First-principles data

PET-OMat-S (machine-learned potential) predicts that Hf₂Ge (I4/mcm) has a volume per atom of 19.4 Å3/atom.
PET-MAD-S 1.6 (machine-learned potential) predicts that MgZrZn₂ (P4/mmm) has a volume per atom of 18.0 Å3/atom.
B3LYP predicts that chromium aluminium carbide MAX phase (P6₃/mmc) has a volume per atom of 11.7 Å3/atom.
PET-OMat-S (machine-learned potential) gives LuPt₂Al₂ (P4/nmm) (uniaxial strain ε = +1% along [110]) a volume per atom of 18.2 Å3/atom.